First-principles data

Q: What does r²SCAN give for Ta6Zn7 [R-3m]?
A: The unit cell volume (hexagonal axes) is 595.1 Å³, the number of formula units Z is 3 and the volume per atom is 15.26 Å³.

Task: estimate the WC result for ScAu$_3$ [Pmmn].
Answer: unit cell volume (Z = 2) 141.2 Å³

Task: estimate the MACE-MPA-0 (machine-learned potential) result for Cd$_2$STe [P4/mmm].
Answer: unit cell volume 100.3 Å³, number of atoms in the cell 4 and volume per atom 25.09 Å³

Task: estimate the LAK result for IrGe$_2$ [Fm$\bar{3}$m].
Answer: unit cell volume (Z = 4) 212.3 Å³

Q: What does rVV10 give for AuGaF$_5$ [P4/n]?
A: The unit cell volume is 206.1 Å³ and the number of atoms in the cell is 14.

Q: What does GGA-PBE give for TaSbO$_5$ [I4mm]?
A: The unit cell volume is 263.2 Å³, the number of formula units Z is 2 and the volume per atom is 18.80 Å³.

Task: estimate the r²SCAN result for TiMn$_2$B$_4$ [Immm].
Answer: unit cell volume 119.0 Å³ and number of formula units Z 2

Task: estimate the r2SCAN+rVV10 result for Ca2Bi2(PO4)3Cl [P1].
Answer: unit cell volume (Z = 1) 287.8 Å³

Q: What does HISS+SOC give for Zr4CN3 [Pm]?
A: The unit cell volume (Z = 1) is 109.6 Å³.

Task: estimate the GGA-PBE result for cubic CaF$_2$.
Answer: unit cell volume (12 atoms) 170.5 Å³ and volume per atom 14.21 Å³

Q: What does r2SCAN+rVV10 give for CuNb2Te4 [Pm]?
A: The unit cell volume is 171.3 Å³ and the number of formula units Z is 1.

Q: What does MS2 give for A15 Nb$_3$Au?
A: The unit cell volume is 139.8 Å³, the number of atoms in the cell is 8 and the volume per atom is 17.48 Å³.

Q: What does GGA-PBEsol give for In$_4$AlN$_5$ [I$\bar{4}$m2]?
A: The unit cell volume is 286.9 Å³ and the number of atoms in the cell is 20.

Task: estimate the r²SCAN result for HgZrF6 [I41/amd].
Answer: unit cell volume 417.9 Å³ and number of atoms in the cell 32

Q: What does LDA give for BaAl [Imma]?
A: The unit cell volume (8 atoms) is 244.0 Å³ and the volume per atom is 30.49 Å³.

Q: What does r2SCAN+D4 give for NO$_3$ [Cmme]?
A: The unit cell volume is 240.2 Å³ and the number of formula units Z is 4.

Task: estimate the GGA-PBEsol result for Hf$_2$PtSi$_2$ [Immm].
Answer: unit cell volume (Z = 2) 162.0 Å³

Q: What does r²SCAN give for orthorhombic BiNbO$_4$?
A: The unit cell volume (Z = 4) is 335.7 Å³.

Q: What does r2SCAN+rVV10 give for SrPbO$_3$ [R3c]?
A: The unit cell volume (hexagonal axes, Z = 6) is 442.2 Å³ and the volume per atom is 14.74 Å³.

Q: What does GGA-PBEsol give for Al$_2$PAs [P3m1]?
A: The unit cell volume is 86.59 Å³, the number of formula units Z is 1 and the volume per atom is 21.65 Å³.

Task: estimate the r²SCAN result for KAg$_2$Se$_2$ [I4/mmm].
Answer: unit cell volume (Z = 2) 247.6 Å³

Q: What does r2SCAN+rVV10 give for In$_2$Te$_3$ [P6$_1$]?
A: The unit cell volume is 1079 Å³ and the number of formula units Z is 6.

Task: estimate the GGA-PBEsol result for Ag7Au2 [C2/m].
Answer: unit cell volume 300.9 Å³ and number of formula units Z 2

Q: What does r²SCAN give for HfRhIrIn [F$\bar{4}$3m]?
A: The unit cell volume is 269.6 Å³, the number of formula units Z is 4 and the volume per atom is 16.85 Å³.